DFT results

Fe4Pd6ZnAg [I4/mmm, No. 139] by HSEsol => electronic density of states near the Fermi level (within about 0.4 eV) 0.309 states/eV per atom, spin polarization near E_F -42.56 %, max. atomic spin moment m_s 3.649 μB, mixing enthalpy with respect to P4/mmm Fe2Pd3Zn and P4/mmm Fe2Pd3Ag -9.193 meV/atom
Na3B7O12 [P-1, No. 2] by r2SCAN meta-GGA => bulk modulus B 30.4 GPa
MgHgZn2Se4 [I-42m, No. 121] by r2SCAN meta-GGA => electronic part of the relative permittivity at the r²SCAN level 6.51
BaPaS3 [Pnma] by r²SCAN+rVV10 => formation energy -2.18 eV/atom
magnesium aluminate spinel [Fd-3m, No. 227] by r2SCAN meta-GGA => K_0 201 GPa [experiment: bulk modulus 196.9 GPa (spinel)]
BaCr2O4 [Pmmn, No. 59] by r2SCAN meta-GGA => net magnetic moment μ 0.00 Bohr magnetons per atom
ordered Mg0.5Zn0.5Te [Cm, No. 8] by r²SCAN and r²SCAN+rVV10 (remark: signs depend on the cell's orientation) => Pockels tensor component r23 -0.55 pm/V, Pockels tensor component r42 -0.46 pm/V, Pockels tensor component r53 0.14 pm/V, Pockels tensor component r31 0.14 pm/V
La3Ag3Al [C2/m, No. 12] by r2SCAN meta-GGA => worst-axis resistivity scaling figure of merit ρ_0 × λ 34.4 ×10⁻¹⁶ Ω m², transport spin polarization 1 %
ScCrV2O6 [P1, No. 1] by r²SCAN+U => formation energy -2.81 eV/atom
ordered W0.5Mo0.5 [Fd-3m, No. 227] by r2SCAN meta-GGA => width of the energy window where the principal components of Re ε differ in sign 0.00 eV, CIELAB chroma 1, CIE L* 80, a* (+ red, − green) 1, yellowness (b*) 1, minimum plasma energy over polarizations 7.49 eV
Ag3Zn2Ga2 [C2/m, No. 12] by r2SCAN meta-GGA => magnitude of e²qQ/h at the Ga site 22.8 MHz, highest Ga NQR frequency 12.2 MHz
Y3ScCu4 [P4/mmm, No. 123] by r2SCAN meta-GGA => width of the hyperbolic region 0.00 eV, mean imaginary part of the interband dielectric function from 800 to 2500 nm 31